Simulation summary

* Fm-3m Pt (100) on top of I-42m Cu2HgGeS4 (001): r2SCAN+rVV10 (remark: this method failed a lab check: work of separation) separation work 1.79 J m⁻²
* Fm-3m Pt(111) on P4/nmm Ba2OTe(001), fit 2: r2SCAN+rVV10 (remark: this method failed a lab check: work of separation) separation work 1.33 J m⁻²
* Ag(001) on SnO2(100) (rutile structure): r2SCAN+rVV10 (remark: this method failed a lab check: a work of adhesion's change between two substrates) ideal work of separation (W_sep) 0.990 J m⁻², Wad (capped at 2γ_metal) 0.989 J m⁻², contact angle (CA) 104 °
* Aea2 Si2CN4 (100) on top of F-43m NdPdBi (110): r2SCAN+rVV10 separation work 1.45 J m⁻², minimum interfacial distance 2.16 angstrom, interface dipole Δ 1.39 eV
* P6_3/mmc La (0001) on top of P-4m2 InGaP2 (112) [zincblende (110)]: r2SCAN+rVV10 (remark: this method failed a lab check: work of separation) separation work 2.26 J m⁻²
* Imma SiB3 (100) on top of F-43m LiAlGe (110), lattice match 2: r2SCAN+rVV10 separation work 2.50 J m⁻², minimum interfacial distance 2.22 angstrom, interface dipole Δ 0.701 eV
* I4_1/a SrMoO4 (001) on top of C2/m As2Te3 (001): r2SCAN+rVV10 separation work 0.29 J m⁻², minimum interfacial distance 2.90 angstrom, interface dipole Δ 0.08 eV
* P-3m1 Pd3P2S8 (0001) on top of P6_3mc InN (10-10): r2SCAN+rVV10 separation work 0.27 J m⁻², minimum interfacial distance 2.65 angstrom, interface dipole Δ -0.30 eV
* P4/mmm CoPt (101) on top of Pnma SnSe (100): r2SCAN+rVV10 (remark: this method failed a lab check: work of separation) separation work 1.31 J m⁻²
* P-4m2 AlInP2 (112) [zincblende (110)] on top of I-42d ZnSiAs2 (110), lattice match 3: r2SCAN+rVV10 separation work 1.87 J m⁻², minimum distance across the interface 2.27 angstrom, interface dipole Δ -0.16 eV
* Fddd TiSi2 (111) on top of I4/mmm TiAl3 (001): r2SCAN+rVV10 separation work 3.01 J m⁻², minimum interfacial distance 2.36 angstrom, V_CPD 0.240 eV
* P4/mmm MnAl (001) on top of Fm-3m Rh2P (100): r2SCAN+rVV10 separation work 6.19 J m⁻², minimum interfacial distance 2.50 angstrom, V_CPD -0.17 eV
* Pbca PdSe2(001) on P-4m2 AlInAs2(112) [zincblende (110)], fit 2: r2SCAN+rVV10 separation work 0.330 J m⁻², minimum interfacial distance 2.54 angstrom, interface dipole Δ 0.246 eV
* R-3m AgInO2 (01-12) on top of Pnma GeS (100): r2SCAN+rVV10 separation work 0.56 J m⁻², minimum interfacial distance 2.10 angstrom, interface dipole Δ -0.10 eV
* Fm-3m RbF(100) on F-43m CdS(110): r2SCAN+rVV10 separation work 0.342 J m⁻², minimum interfacial distance 2.26 angstrom, interface dipole Δ -2.08 eV
* I-42d ZnGeP2 (100) on top of Pnma MoO3 (100): r2SCAN+rVV10 separation work 0.66 J m⁻², minimum interfacial distance 1.86 angstrom, interface dipole Δ -2.03 eV
* Pm-3m ScPt(110) on R-3c GaBO3(10-11): r2SCAN+rVV10 (remark: this method failed a lab check: work of separation) separation work 1.93 J m⁻²
* P-4m2 CdZnTe2 (100) [zincblende (110)] on top of P2_1/c TaON (11-1): r2SCAN+rVV10 separation work 0.428 J m⁻², minimum interfacial distance 2.38 angstrom, interface dipole Δ -0.00952 eV
* P2_1 HfZrO4 (001) [ferroelectric hafnia (100)] on top of P4_2/mcm AgTaF6 (001): r2SCAN+rVV10 separation work 1.55 J m⁻², minimum interfacial distance 1.96 angstrom, interface dipole Δ 0.25 eV
* Im-3m Ta (110) on top of F-43m CdS (110): r2SCAN+rVV10 (remark: this method failed a lab check: work of separation) separation work 2.50 J m⁻²
* P63/mmc Sr(10-10) on Fdd2 Y3Ge5(010), fit 2: r2SCAN+rVV10 separation work 1.57 J m⁻², minimum interfacial distance 3.04 angstrom, V_CPD -1.38 eV
* Cc Cu2GeS3 (010) on top of Fdd2 Ag2O3 (010): r2SCAN+rVV10 separation work 2.82 J m⁻², minimum interfacial distance 1.52 angstrom, interface dipole Δ -0.95 eV
* Co(0001) on Ta2C(01−11) (anti-CdI2 structure): r2SCAN+rVV10 (remark: this method failed its lab check) ideal work of separation (W_sep) 4.12 J m⁻², Wad (capped at 2γ_metal) 4.12 J m⁻², contact angle (CA) 52 °
* Os(0001) on Zr-ended SrZrO3(010) (orthorhombic perovskite structure): r2SCAN+rVV10 (remark: this method failed a lab check: a work of adhesion's change between two substrates) ideal work of separation (W_sep) 1.58 J m⁻², Wad (capped at 2γ_metal) 1.58 J m⁻², contact angle (CA) 124 °
* Fddd InOF (011) on top of C2/c Y2GeO5 (10-1): r2SCAN+rVV10 separation work 1.38 J m⁻², minimum interfacial distance 2.11 angstrom, interface dipole Δ -0.24 eV
* Fm-3m Ir (110) on top of Fd-3m La2Hf2O7 (110): r2SCAN+rVV10 (remark: this method failed a lab check: work of separation) separation work 1.49 J m⁻²
* Fm-3m Al (110) on top of P6_1 In2Se3 (10-10): r2SCAN+rVV10 (remark: this method failed a lab check: work of separation) separation work 0.976 J m⁻²
* P6_3/mmc Ti (0001) on top of I4/mmm Pt2Si (101): r2SCAN+rVV10 separation work 4.31 J m⁻², minimum interfacial distance 2.45 angstrom, V_CPD -0.39 eV
* P6_422 TaSi2 (0001) on top of Pnma SrNbO3 (010): r2SCAN+rVV10 separation work 2.73 J m⁻², minimum interfacial distance 2.15 angstrom, V_CPD 2.23 eV
* R-3m KErS2 (10-11) on top of R-3m Bi2Te2S (0001): r2SCAN+rVV10 separation work 0.22 J m⁻², minimum interfacial distance 3.31 angstrom, interface dipole Δ -0.65 eV
* P6_3/mmc Pr (0001) on top of C2/m NbSb2 (10-1): r2SCAN+rVV10 separation work 2.42 J m⁻², minimum interfacial distance 3.07 angstrom, V_CPD -1.48 eV
* Fm-3m CaS (100) on top of Cmcm Sr2Ta2O7 (010): r2SCAN+rVV10 separation work 0.635 J m⁻², minimum interfacial distance 2.41 angstrom, interface dipole Δ -0.240 eV